Computed values

At the PBEsol level, TiNbO4 (space group Cmmm) shows a unit cell volume (Z = 2) of 132.2 Å³. According to PBEsol, CdSn8 (space group I4/mmm, No. 139) has a unit-cell volume of 464.7 Å³ and a number of atoms in the cell of 18. At the r²SCAN level, BaSrAg2As2 (space group P-3m1, No. 164) shows a cell volume (6 atoms) of 157.9 Å³. At the PET-OMat-S (machine-learned potential) level, MgCuSb2 (space group P4/nmm, No. 129) shows a conventional cell volume of 175.6 Å³ and a number of formula units Z of 2. At the r2SCAN+rVV10 level, Al2GeTe (space group I-42d, No. 122) shows a volume of the conventional unit cell of 424.0 Å³, a number of formula units Z of 4 and a volume per atom of 26.50 Å³. At the PET-OMat-S (machine-learned potential) level, Ti3MoSi3Ge (space group Pm, No. 6) shows a unit cell volume of 120.5 Å³ and a number of formula units Z of 1. At the N12 level, Pd2PtAg (space group P4/mmm, No. 123) shows a volume of the conventional unit cell of 61.53 Å³, a number of atoms in the cell of 4 and a volume per atom of 15.38 Å³. At the r²SCAN level, Ta5Nb2V (space group Pbam, No. 55) shows a volume of the conventional unit cell (Z = 2) of 282.4 Å³ and a volume per atom of 17.65 Å³. According to vdW-DF2, Li3Cd (space group Fm-3m, No. 225) has a unit-cell volume (16 atoms) of 288.5 Å³. According to LDA+U, Y2CuInO5 (space group P3m1, No. 156) has a conventional cell volume of 116.6 Å³ and a number of atoms in the cell of 9. At the PET-MAD-S 1.6 (machine-learned potential) level, Sr2Cd2SiGe (space group P4mm) shows a cell volume (6 atoms) of 155.0 Å³. According to PBEsol, CeNi2Zn (space group Fm-3m, No. 225) has a unit cell volume (Z = 4) of 248.0 Å³. According to SevenNet-0 (machine-learned potential), α-caustic soda has a cell volume of 135.2 Å³ and a number of formula units Z of 4. According to HSE06+D3, diaspore (AlO(OH)) (space group Pnma) has a unit cell volume (16 atoms) of 114.7 Å³. According to PET-MAD-S 1.6 (machine-learned potential), Ba4Na4SeS3F4 (space group I4mm, No. 107) has a cell volume V (32 atoms) of 737.4 Å³ and a volume per atom of 23.05 Å³. At the SevenNet-0 (machine-learned potential) level, LiY3S3TeSe (space group P-6) shows a unit cell volume (9 atoms) of 338.0 Å³. According to PET-OMat-S (machine-learned potential), Th3As4 (space group R-3m) has a cell volume V (hexagonal axes) of 572.9 Å³, a number of atoms in the cell of 21 and a volume per atom of 27.28 Å³. According to r2SCAN+rVV10, CaPtBi (space group F-43m, No. 216) has a volume of the conventional unit cell (12 atoms) of 303.4 Å³. According to PET-OMat-S (machine-learned potential), TmAgSe2 (space group P212121, No. 19) has a cell volume (16 atoms) of 391.9 Å³. According to r²SCAN, IrV3O9 (space group C2/c, No. 15) has a volume of the conventional unit cell (52 atoms) of 799.2 Å³. According to SevenNet-l3i5 (machine-learned potential), CsAg3O2 (space group P-3m1, No. 164) has a volume of the conventional unit cell of 157.0 Å³ and a number of atoms in the cell of 6. At the optB88-vdW level, C54 TiGe2 (space group Fddd) shows a cell volume V of 388.3 Å³ and a number of formula units Z of 8. At the r²SCAN level, ZnSnN2 (zinc tin nitride) (space group R3m, No. 160) shows a unit cell volume (hexagonal axes, 12 atoms) of 163.6 Å³. According to SevenNet-0 (machine-learned potential), Ti5Mo (space group P-3m1) has a unit cell volume of 99.57 Å³ and a number of formula units Z of 1. According to PBEsol, HfZrTiN3 (space group I4mm, No. 107) has a unit-cell volume (Z = 2) of 131.6 Å³. According to PET-OMat-S (machine-learned potential), CsBr (caesium bromide) (space group P63/mmc, No. 194) has a volume of the unit cell of 202.0 Å³, a number of atoms in the cell of 4 and a volume per atom of 50.49 Å³. According to r²SCAN, Y2AgIn2 (space group Amm2) has a cell volume V (10 atoms) of 247.0 Å³ and a volume per atom of 24.70 Å³. According to r2SCANh, Li2ZnO2 (space group P2/m) has a unit cell volume (10 atoms) of 94.30 Å³ and a volume per atom of 9.430 Å³. At the HSE06 level, NiPdAu2Sb8 (space group I4/mmm, No. 139) shows a unit cell volume (Z = 2) of 587.8 Å³. According to revTPSS, MgCNi3 (space group Pm-3m, No. 221) has a volume of the conventional unit cell (5 atoms) of 53.90 Å³ and a volume per atom of 10.78 Å³. At the r²SCAN level, Zn24Se6S17 (space group Pm, No. 6) shows a cell volume V (Z = 1) of 954.6 Å³. At the LDA level, rutile (titanium(IV) oxide) shows a unit cell volume (Z = 2) of 60.35 Å³.